{"formula": "CuPt-ordered Ga2AsP", "case": "P self-interstitial (P_i)", "xc": "r2SCAN with HSE06 band edges", "full width at half maximum of the emission band at 300 K for hole capture at charge -1 [eV]": 0.28}
{"formula": "tetragonal HfO2", "case": "Eu replacing Hf (Eu_Hf)", "xc": "r2SCAN with HSE06 band edges", "remark": "further charges may be stable", "full width at half maximum of the emission band at 300 K for hole capture at charge -2 [eV]": 0.61}
{"formula": "SrMgSbF", "sg": "P4/nmm", "case": "F on Sb's site", "xc": "r2SCAN with HSE06 band edges", "full width at half maximum of the emission band at 300 K for hole capture at charge 0 [eV]": 0.38}
{"formula": "Na2KP3O9", "sg": "P-1", "case": "Cl replacing O (Cl_O), atomic position 2i: 0.39, 0.11, 0.23", "xc": "r2SCAN with HSE06 band edges", "full width at half maximum of the emission band at 300 K for hole capture at charge -1 [eV]": 0.86}
{"formula": "Ga2MgSiN4", "sg": "I-42m", "case": "C replacing N (C_N)", "xc": "r2SCAN with HSE06 band edges", "300 K emission peak width (FWHM) for capture of a CBM electron by the 0 charge state [eV]": 0.54}
{"formula": "Ruddlesden-Popper HfSr2O4", "case": "Al replacing Hf (Al_Hf)", "xc": "r2SCAN with HSE06 band edges", "remark": "further charges may be stable; The perfect crystal gains by a distortion that a defect or a carrier set off in another calculation, so it is probably unstable at 0 K, and these numbers are for the undistorted form", "300 K emission peak width (FWHM) for capture of a CBM electron by the 0 charge state [eV]": 0.74}
{"formula": "R-Nb2O5", "case": "Cr replacing Nb (Cr_Nb)", "xc": "r2SCAN with HSE06 band edges", "full width at half maximum of the emission band at 300 K for hole capture at charge -1 [eV]": 0.63}
{"formula": "V2CaO6", "sg": "C2/m", "case": "H interstitial (H_i)", "xc": "r2SCAN with HSE06 band edges", "full width at half maximum of the emission band at 300 K for hole capture at charge 0 [eV]": 0.71}
{"formula": "Sr3P6O6N8", "sg": "P-3", "case": "Sr vacancy (V_Sr), 2d position, fractional coordinates 1/3, 2/3, 0.12", "xc": "r2SCAN with HSE06 band edges", "300 K emission peak width (FWHM) for capture of a CBM electron by the -1 charge state [eV]": 0.71}
{"formula": "α-Bi2O5Se", "case": "Bi vacancy (V_Bi), 4c site (0.38, 0.25, 0.47)", "xc": "r2SCAN+rVV10 with HSE06 band edges", "remark": "further charges may be stable", "300 K emission peak width (FWHM) for capture of a CBM electron by the 0 charge state [eV]": 0.82}
{"formula": "Ge2P2S6", "sg": "Pc", "case": "S vacancy (V_S), Wyckoff position 2a (0.97, 0.23, 0.55)", "xc": "r2SCAN+rVV10 with HSE06 band edges", "remark": "further charges may be stable", "full width at half maximum of the emission band at 300 K for hole capture at charge -1 [eV]": 0.38}
{"formula": "Zn3HgSe4", "sg": "Pmn21", "case": "Fe replacing Zn (Fe_Zn), Wyckoff position 2a (0, 0.83, 0.49)", "xc": "r2SCAN+rVV10 with HSE06 band edges", "remark": "further charges may be stable", "300 K emission peak width (FWHM) for capture of a CBM electron by the +1 charge state [eV]": 0.24}
{"formula": "brannerite-type V2MgO6", "sg": "C2/m", "case": "Cl replacing O (Cl_O), atomic position 4i: 0.35, 0, 0.89", "xc": "r2SCAN with HSE06 band edges", "full width at half maximum of the emission band at 300 K for hole capture at charge 0 [eV]": 0.51}
{"formula": "AgLaCaTe3", "sg": "P21/m", "case": "Zr replacing La (Zr_La)", "xc": "r2SCAN+rVV10 with HSE06 band edges", "full width at half maximum of the emission band at 300 K for hole capture at charge 0 [eV]": 0.26}
{"formula": "Ba3NF3", "sg": "P21/m", "case": "C replacing N (C_N)", "xc": "r2SCAN with HSE06 band edges", "full width at half maximum of the emission band at 300 K for hole capture at charge -1 [eV]": 0.46}
{"formula": "Bi2P4O13", "sg": "C2/c", "case": "La replacing Bi (La_Bi)", "xc": "r2SCAN with HSE06 band edges", "remark": "further charges may be stable", "300 K emission peak width (FWHM) for capture of a CBM electron by the +1 charge state [eV]": 0.81}